Calculated properties

Within r2SCAN, Ti$_5$WB$_9$ (Cmcm) is found to have a total spin moment per formula unit of 0.00 μB.
Within r2SCAN, CoCu$_4$ (R$\bar{3}$m) is found to have a total spin moment per formula unit of 1.82 μB.
Li$_4$Ba$_3$Bi$_4$ (Immm) was studied in r2SCAN+rVV10, where its total spin moment per formula unit equals 0.00 μB.
Fe$_3$Ni (P4/mmm) was studied in r2SCAN, where its total spin moment per formula unit equals 9.3 μB.